Calculated properties

Compound  Space group  Case  Functional  Remark  Result  experiment
Ca2NiSbO6  P-1  -  r2SCAN+U  -  bulk modulus 150 GPa  -
rhombohedral holmium oxyfluoride (HoOF)  R-3m, No. 166  -  r2SCAN shifted to the HSE06 gap  -  refractive index at 589 nm (across c) 1.80; refractive index at 589 nm (along c) 1.77  HoOF (orthorhombic): refractive index 1.8 (at 589 nm); HoOF (phase not stated): refractive index 1.785 (at 589 nm)
monoclinic GaSr2Ge3  Cm, No. 8  -  r²SCAN  -  energy of formation -0.58 eV per atom  -
orthorhombic Cu2MgY  Amm2, No. 38  -  r²SCAN  -  resistivity times mean free path along worst axis 17.3 ×10⁻¹⁶ Ω m²  -
triclinic CaPS4  P-1, No. 2  -  r2SCAN+rVV10  -  electrons per atom (filled shells, P 3p) 2.8; electrons per atom (filled shells, S 3p) 4.6; band centre from the valence band top (filled shells, S 3p) -2.17 eV  -
monoclinic Zn4PdNi  C2/m, No. 12  -  r²SCAN  -  permittivity at 633 nm (ε1) -6.6; permittivity at 633 nm (ε2) 14  -
Fm-3m Co2MnAl(110) on I-42d ZnSnP2(110)  -  -  r2SCAN+rVV10 with HSE06 band edges  this method failed a lab check: a barrier's change between two metals on one substrate  electron barrier 0.71 eV; hole barrier 1.00 eV  -
cubic Ga7InAs8  F-43m, No. 216  Si(Ga) center, site 24g at 0.0 0.25 0.25  DD-RSH-CAM  further charges may be stable  transition level above valence band (+1/0) 1.19 eV; transition level below conduction band (+1/0) 0.00 eV  -
cubic Co7Ir  Fm-3m, No. 225  Ni(Co) center (next to 12 Co), 1 in 28  PBEsol+DMFT  -  largest lasting moment of a d shell in the paramagnet 0.859 μB; largest instantaneous moment of a d shell 1.663 μB  -
rhombohedral nickel dioxide (NiO2)  R-3m, No. 166  at 300 K  r2SCAN+U+rVV10  -  frequency below which heat is carried in 100 nm grains (50%) 213 cm-1; frequency below which heat is carried in 100 nm grains (90%) 383 cm-1  -
rhombohedral NiSrH6  R-3m, No. 166  -  HSE06+BSE  -  energy of the lowest bright exciton 3.106 eV; refractive index at 589 nm with excitons 2.611  -
orthorhombic PbZr3O  Cmcm, No. 63  -  r²SCAN  -  interband ε2 (0.5 eV) 59; interband ε2 (0.75 eV) 41; interband ε2 (1 eV) 31; interband ε2 (1.25 eV) 28; interband ε2 (1.5 eV) 23; interband ε2 (2 eV) 19  -